First-principles data

[DFT-PBEsol] Ba₃In₄O₉ (R32): unit cell volume (hexagonal axes, Z = 3) = 733.6 Å³